GGA-PBEsol predicts that tetragonal Al₂YLaO₆ [P4/mmm, No. 123] has a unit-cell volume (Z = 1) of 103.3 Å³.